Computed values

We ran LDA on orthorhombic Cs$_{3}$Rb$_{3}$ZnHg$_{2}$Te$_{3}$ (Imm2, #44) (remark: doubtful: it includes the strain energy of another functional's geometry) and found that its enthalpy of mixing ΔH$_{mix}$ from the F$\bar{4}$3m end members CsRbHgTe and CsRbZnTe is 0.079 meV/atom.